First-principles data

When tetragonal Sn4GaAu3Ba2 in P-4m2 is calculated with r2SCAN meta-GGA, the ħω_p is 4.12 eV, the vF,rms is 6.43 ×10⁵ m/s, the product of electrical resistivity ρ and carrier mean free path λ is 20.1 ×10⁻¹⁶ Ω m², the minimum unscreened plasma frequency is 2.54 eV, the maximum plasma frequency is 4.71 eV and the product of bulk resistivity and mean free path (ρ0λ) along the optimal axis is 15.6 ×10⁻¹⁶ Ω m².
When Zr4ZnO2 in Cmcm is calculated with r2SCAN meta-GGA, the ħω_p is 2.90 eV, the vF,rms is 3.55 ×10⁵ m/s, the product of electrical resistivity ρ and carrier mean free path λ is 22.6 ×10⁻¹⁶ Ω m², the minimum unscreened plasma frequency is 2.43 eV, the maximum plasma frequency is 3.56 eV and the product of bulk resistivity and mean free path (ρ0λ) along the optimal axis is 16.0 ×10⁻¹⁶ Ω m².
We ran r2SCAN meta-GGA on orthorhombic WV2Ge6 in C222 and found that its ħω_p is 1.81 eV, its vF,rms is 2.84 ×10⁵ m/s, its product of electrical resistivity ρ and carrier mean free path λ is 48.7 ×10⁻¹⁶ Ω m², its minimum unscreened plasma frequency is 1.70 eV, its maximum plasma frequency is 1.91 eV and its product of bulk resistivity and mean free path (ρ0λ) along the optimal axis is 40.8 ×10⁻¹⁶ Ω m².
We ran r2SCAN meta-GGA on Ca2PtGa2 in C2/m and found that its ħω_p is 3.20 eV, its vF,rms is 4.15 ×10⁵ m/s, its product of electrical resistivity ρ and carrier mean free path λ is 22.3 ×10⁻¹⁶ Ω m², its minimum unscreened plasma frequency is 1.95 eV, its maximum plasma frequency is 3.92 eV and its product of bulk resistivity and mean free path (ρ0λ) along the optimal axis is 15.3 ×10⁻¹⁶ Ω m².
We ran r²SCAN+rVV10 on BaAg2BiSb in P4/nmm and found that its ħω_p is 4.18 eV, its vF,rms is 8.43 ×10⁵ m/s, its product of electrical resistivity ρ and carrier mean free path λ is 25.4 ×10⁻¹⁶ Ω m², its minimum unscreened plasma frequency is 1.34 eV, its maximum plasma frequency is 5.03 eV and its product of bulk resistivity and mean free path (ρ0λ) along the optimal axis is 17.8 ×10⁻¹⁶ Ω m².
When orthorhombic Cu3PdY2 in Fmmm is calculated with r2SCAN meta-GGA, the ħω_p is 4.68 eV, the vF,rms is 4.90 ×10⁵ m/s, the product of electrical resistivity ρ and carrier mean free path λ is 12.3 ×10⁻¹⁶ Ω m², the minimum unscreened plasma frequency is 3.96 eV, the maximum plasma frequency is 5.08 eV and the product of bulk resistivity and mean free path (ρ0λ) along the optimal axis is 11.0 ×10⁻¹⁶ Ω m².
We ran r2SCAN meta-GGA on Sc4Ga2S in C2/m and found that its ħω_p is 2.81 eV, its vF,rms is 2.82 ×10⁵ m/s, its product of electrical resistivity ρ and carrier mean free path λ is 18.8 ×10⁻¹⁶ Ω m², its minimum unscreened plasma frequency is 2.02 eV, its maximum plasma frequency is 3.36 eV and its product of bulk resistivity and mean free path (ρ0λ) along the optimal axis is 14.2 ×10⁻¹⁶ Ω m².
We ran r2SCAN meta-GGA on tetragonal GaNi6As in P4/mmm and found that its ħω_p is 2.05 eV, its vF,rms is 1.84 ×10⁵ m/s, its product of electrical resistivity ρ and carrier mean free path λ is 24.5 ×10⁻¹⁶ Ω m², its minimum unscreened plasma frequency is 2.03 eV, its maximum plasma frequency is 2.06 eV and its product of bulk resistivity and mean free path (ρ0λ) along the optimal axis is 23.5 ×10⁻¹⁶ Ω m².
We ran r2SCAN meta-GGA on orthorhombic FeTiGe in Pnma and found that its ħω_p is 1.73 eV, its vF,rms is 2.59 ×10⁵ m/s, its product of electrical resistivity ρ and carrier mean free path λ is 45.9 ×10⁻¹⁶ Ω m², its minimum unscreened plasma frequency is 1.70 eV, its maximum plasma frequency is 1.77 eV and its product of bulk resistivity and mean free path (ρ0λ) along the optimal axis is 43.7 ×10⁻¹⁶ Ω m².
When tetragonal GaAg3Sr2Ge4 in P-4m2 is calculated with r2SCAN meta-GGA, the ħω_p is 4.25 eV, the vF,rms is 7.03 ×10⁵ m/s, the product of electrical resistivity ρ and carrier mean free path λ is 20.8 ×10⁻¹⁶ Ω m², the minimum unscreened plasma frequency is 2.02 eV, the maximum plasma frequency is 5.00 eV and the product of bulk resistivity and mean free path (ρ0λ) along the optimal axis is 15.5 ×10⁻¹⁶ Ω m².
We ran r2SCAN meta-GGA on Sc3Au2In3 in P-62m and found that its ħω_p is 4.03 eV, its vF,rms is 5.25 ×10⁵ m/s, its product of electrical resistivity ρ and carrier mean free path λ is 16.6 ×10⁻¹⁶ Ω m², its minimum unscreened plasma frequency is 2.97 eV, its maximum plasma frequency is 5.57 eV and its product of bulk resistivity and mean free path (ρ0λ) along the optimal axis is 9.87 ×10⁻¹⁶ Ω m².
We ran r2SCAN meta-GGA on hexagonal Zn4NiLu in P-6m2 and found that its ħω_p is 4.83 eV, its vF,rms is 5.37 ×10⁵ m/s, its product of electrical resistivity ρ and carrier mean free path λ is 12.5 ×10⁻¹⁶ Ω m², its minimum unscreened plasma frequency is 4.44 eV, its maximum plasma frequency is 5.52 eV and its product of bulk resistivity and mean free path (ρ0λ) along the optimal axis is 10.2 ×10⁻¹⁶ Ω m².
When monoclinic Zn3AgY6 in P21/m is calculated with r2SCAN meta-GGA, the ħω_p is 1.52 eV, the vF,rms is 1.63 ×10⁵ m/s, the product of electrical resistivity ρ and carrier mean free path λ is 38.9 ×10⁻¹⁶ Ω m², the minimum unscreened plasma frequency is 1.34 eV, the maximum plasma frequency is 1.63 eV and the product of bulk resistivity and mean free path (ρ0λ) along the optimal axis is 35.3 ×10⁻¹⁶ Ω m².
We ran r2SCAN meta-GGA on tetragonal Zn4CuFe4 in I4/mmm and found that its ħω_p is 6.06 eV, its vF,rms is 6.42 ×10⁵ m/s, its product of electrical resistivity ρ and carrier mean free path λ is 10.6 ×10⁻¹⁶ Ω m², its minimum unscreened plasma frequency is 5.89 eV, its maximum plasma frequency is 6.39 eV and its product of bulk resistivity and mean free path (ρ0λ) along the optimal axis is 7.68 ×10⁻¹⁶ Ω m².
When TaFePd6 in P4/mmm is calculated with r2SCAN meta-GGA, the ħω_p is 2.09 eV, the vF,rms is 2.58 ×10⁵ m/s, the product of electrical resistivity ρ and carrier mean free path λ is 34.4 ×10⁻¹⁶ Ω m², the minimum unscreened plasma frequency is 1.96 eV, the maximum plasma frequency is 2.32 eV and the product of bulk resistivity and mean free path (ρ0λ) along the optimal axis is 29.2 ×10⁻¹⁶ Ω m².
We ran r2SCAN meta-GGA on tetragonal Pt2YbSi2 in I4/mmm and found that its ħω_p is 4.60 eV, its vF,rms is 4.13 ×10⁵ m/s, its product of electrical resistivity ρ and carrier mean free path λ is 10.6 ×10⁻¹⁶ Ω m², its minimum unscreened plasma frequency is 4.09 eV, its maximum plasma frequency is 4.84 eV and its product of bulk resistivity and mean free path (ρ0λ) along the optimal axis is 10.0 ×10⁻¹⁶ Ω m².
When BaSr3Cu4 in P3m1 is calculated with r²SCAN+rVV10, the ħω_p is 3.16 eV, the vF,rms is 4.85 ×10⁵ m/s, the product of electrical resistivity ρ and carrier mean free path λ is 26.4 ×10⁻¹⁶ Ω m², the minimum unscreened plasma frequency is 3.14 eV, the maximum plasma frequency is 3.18 eV and the product of bulk resistivity and mean free path (ρ0λ) along the optimal axis is 26.1 ×10⁻¹⁶ Ω m².
When tetragonal Mg3YLa2 in P4/mmm is calculated with r2SCAN meta-GGA, the ħω_p is 2.77 eV, the vF,rms is 2.90 ×10⁵ m/s, the product of electrical resistivity ρ and carrier mean free path λ is 20.8 ×10⁻¹⁶ Ω m², the minimum unscreened plasma frequency is 2.75 eV, the maximum plasma frequency is 2.79 eV and the product of bulk resistivity and mean free path (ρ0λ) along the optimal axis is 20.5 ×10⁻¹⁶ Ω m².
We ran r2SCAN meta-GGA on orthorhombic In3AgMg2 in Pmm2 and found that its ħω_p is 7.85 eV, its vF,rms is 12.0 ×10⁵ m/s, its product of electrical resistivity ρ and carrier mean free path λ is 10.1 ×10⁻¹⁶ Ω m², its minimum unscreened plasma frequency is 7.08 eV, its maximum plasma frequency is 8.69 eV and its product of bulk resistivity and mean free path (ρ0λ) along the optimal axis is 8.50 ×10⁻¹⁶ Ω m².
When tetragonal NiHo4B14 in P4/mnc is calculated with r2SCAN meta-GGA, the ħω_p is 2.32 eV, the vF,rms is 4.17 ×10⁵ m/s, the product of electrical resistivity ρ and carrier mean free path λ is 40.7 ×10⁻¹⁶ Ω m², the minimum unscreened plasma frequency is 2.12 eV, the maximum plasma frequency is 2.68 eV and the product of bulk resistivity and mean free path (ρ0λ) along the optimal axis is 31.0 ×10⁻¹⁶ Ω m².
When orthorhombic Al5V2Ge5 in Cmcm is calculated with r2SCAN meta-GGA, the ħω_p is 2.60 eV, the vF,rms is 3.79 ×10⁵ m/s, the product of electrical resistivity ρ and carrier mean free path λ is 29.9 ×10⁻¹⁶ Ω m², the minimum unscreened plasma frequency is 2.05 eV, the maximum plasma frequency is 3.07 eV and the product of bulk resistivity and mean free path (ρ0λ) along the optimal axis is 24.8 ×10⁻¹⁶ Ω m².
We ran r2SCAN meta-GGA on WMoCr4 in F-43m and found that its ħω_p is 3.47 eV, its vF,rms is 2.18 ×10⁵ m/s and its product of electrical resistivity ρ and carrier mean free path λ is 10.0 ×10⁻¹⁶ Ω m².
We ran r2SCAN meta-GGA on monoclinic Cu2AgSe3 in Cc and found that its ħω_p is 3.64 eV, its vF,rms is 3.65 ×10⁵ m/s, its product of electrical resistivity ρ and carrier mean free path λ is 14.8 ×10⁻¹⁶ Ω m², its minimum unscreened plasma frequency is 3.48 eV, its maximum plasma frequency is 3.90 eV and its product of bulk resistivity and mean free path (ρ0λ) along the optimal axis is 13.3 ×10⁻¹⁶ Ω m².
When tetragonal Bi4Ni in P4/nbm is calculated with r²SCAN+rVV10, the ħω_p is 4.98 eV, the vF,rms is 7.43 ×10⁵ m/s, the product of electrical resistivity ρ and carrier mean free path λ is 16.2 ×10⁻¹⁶ Ω m², the minimum unscreened plasma frequency is 4.79 eV, the maximum plasma frequency is 5.07 eV and the product of bulk resistivity and mean free path (ρ0λ) along the optimal axis is 15.8 ×10⁻¹⁶ Ω m².